Within HSE06, Pd2VSe3 (space group P21/m) is found to have a largest absolute integrated magnetization in any V atomic sphere of 1.07 μ_B, a largest absolute integrated magnetization in any Pd atomic sphere of 0.33 μ_B and a largest absolute integrated magnetization in any Se atomic sphere of 0.20 μ_B.